Formula & Space group & Functional & Volume of the unit cell (10 atoms) [Å³] \\
\hline
KGeBr3 & P21/m, #11 & r2SCAN+rVV10 & 320.2 \\